Simulation summary

Calculations on CoAuO2 [R-3m] with r²SCAN+U yield a volume per atom of 11.0 Å³/atom.
With r2SCAN meta-GGA, we obtain for YMgNi17 [R3m, no. 160] a Bader partial charge averaged over Y sites of 1.76 e, a Bader partial charge averaged over Mg sites of 1.64 e and a Bader partial charge averaged over Ni sites of -0.20 e.